First-principles data

SrHg2Sn2 (space group P21/m, no. 11) by HSE06 → conventional cell volume 286.2 Å³, number of atoms in the cell 10, volume per atom 28.62 Å³
Li2Ti5Mo3O20 (space group Pnc2, no. 30) by r2SCANh → conventional cell volume 627.6 Å³, number of atoms in the cell 60
HfFe2 (space group Fd-3m, no. 227) by HISS (remark: doubtful) → conventional cell volume 367.6 Å³, number of formula units Z 8
HAlO2 (space group Pmn21, no. 31) by PBE → conventional cell volume 57.73 Å³, number of formula units Z 2, volume per atom 7.216 Å³
cubic Li2S by MACE-MPA-0 (machine-learned potential) → conventional cell volume 188.1 Å³, number of atoms in the cell 12
Nb2O5 (space group P-1) by rev-vdW-DF2 (remark: doubtful: a label or description may not fit the structure that was computed) → conventional cell volume (7 atoms) 92.93 Å³
ScFe6Ge6 (space group P6/mmm, no. 191) by r2SCAN → conventional cell volume 179.9 Å³, number of formula units Z 1
RbSnGeTe3 (space group Cmcm) by r2SCAN+rVV10 → conventional cell volume (24 atoms) 857.5 Å³
alpha-GeS by r2SCAN+D3 → conventional cell volume 172.6 Å³, number of formula units Z 4
MgZnSSe (space group P63mc, no. 186) by PET-MAD-S 1.6 (machine-learned potential) → conventional cell volume (8 atoms) 182.3 Å³
LiBeSb (space group P63mc, no. 186) by r2SCAN → conventional cell volume (Z = 2) 101.6 Å³
Cs2InBiBr6 (space group Fm-3m) by HSE06 → conventional cell volume 1687 Å³, number of atoms in the cell 40, volume per atom 42.19 Å³
Z-phase TaCrN (space group P4/nmm, no. 129) by LDA → conventional cell volume (Z = 2) 64.12 Å³
Hf6Mn8Fe8Si7 (space group R3m) by PBE → conventional cell volume (hexagonal axes) 1139 Å³, number of formula units Z 3, volume per atom 13.09 Å³
BiCuCr2O6 (space group Imm2, no. 44) by r2SCAN → conventional cell volume (40 atoms) 418.4 Å³, volume per atom 10.46 Å³
ScMnCo4 (space group F-43m) by LDA+U → conventional cell volume (24 atoms) 281.2 Å³
CsMo2TcS3 (space group P21/m, no. 11) by r2SCAN → conventional cell volume 335.9 Å³, number of atoms in the cell 14
Al3InGa2P2Sb4 (space group C2, no. 5) by LDA → conventional cell volume 622.4 Å³, number of atoms in the cell 24
half-Heusler YPtSb by PBE0 → conventional cell volume 282.7 Å³, number of atoms in the cell 12
NbNi2Cu (space group Pmmn) by r2SCAN → conventional cell volume (8 atoms) 99.04 Å³
Mg3V2O8 (space group R-3m, no. 166) by HSE06 → conventional cell volume (hexagonal axes, 39 atoms) 426.8 Å³
PbS2 (space group Pa-3, no. 205) by PBEsol → conventional cell volume (12 atoms) 322.2 Å³
ThInTe (space group P4/nmm, no. 129) by PET-OMat-S (machine-learned potential) → conventional cell volume 180.4 Å³, number of formula units Z 2, volume per atom 30.07 Å³
marcasite-type OsP2 (space group Pnnm) by r2SCAN → conventional cell volume 88.74 Å³, number of atoms in the cell 6